DFT results

Task: estimate the SevenNet-0 (machine-learned potential) result for HfN8Nb6Zr (space group No. 69).
Answer: unit cell volume 731.8 Å³ and number of atoms in the cell 64

Q: What does r²SCAN+U+rVV10 give for GeNi4O8Ti (space group No. 216)?
A: The conventional cell volume (Z = 4) is 566.7 Å³.

Task: estimate the hybrid DFT (HSE06) result for Al3Ga2InP6 (space group No. 156).
Answer: cell volume (Z = 1) 254.8 Å³

Task: estimate the r²SCAN+rVV10 result for BrCl3OW (space group No. 1).
Answer: unit-cell volume 286.6 Å³, number of formula units Z 2 and volume per atom 23.88 Å³